SrYbI4 in P2/m | r2SCAN+SOC | valence-band spin splitting: 0.00 meV | linear-in-k valence-band spin-splitting parameter: 0.00 eV Å | spin splitting of the conduction band: 0.00 meV | k-linear conduction-band spin-splitting coefficient: 0.00 eV Å